Computed values

r2SCAN meta-GGA gives the (101) surface of CO2 (P42/mnm) a surface energy of 0.05 J/m2.
r2SCAN meta-GGA predicts that the (114) tetragonal BaO6PbTi2 surface (I4mm, no. 107) has a surface energy of 1.01 J/m2.
r2SCAN meta-GGA predicts that the (110) cubic perovskite NbO3Sr surface (Pm-3m, no. 221) has a surface energy of 1.49 J/m2.
r2SCAN+rVV10 gives the (210) cubic F6NaP surface (Fm-3m, no. 225) a surface energy of 0.25 J/m2.
r2SCAN+rVV10 gives the (30-1) monoclinic Cu2In2STe3 surface (C2, no. 5) a surface energy of 0.53 J/m2.
r2SCAN meta-GGA gives the (301) tetragonal Ge2Hf2Zr surface (P4/mbm, no. 127) a surface energy of 2.03 J/m2.
r2SCAN meta-GGA gives the (221) surface of L12 MnPd3 (Pm-3m) a surface energy of 1.68 J/m2.
r2SCAN+rVV10 predicts that the (01-13) surface of Cs2BiTe2I (P-3m1) has a surface energy of 0.26 J/m2.
r2SCAN meta-GGA gives the (102) surface of SrAgAl6 (P4/mmm) (ending in Al over Al and Al) a surface energy of 0.95 J/m2.
r2SCAN meta-GGA predicts that the (101) tetragonal DyO4Pa surface (P4/mmm, no. 123) has a surface energy of 0.97 J/m2.
r2SCAN meta-GGA gives the (10-13) trigonal AlMn3V2 surface (P-3m1, no. 164) a surface energy of 2.26 J/m2.
r2SCAN+rVV10 predicts that the (314) tetragonal MoNb6Ru surface (I4/mmm, no. 139) has a surface energy of 3.10 J/m2.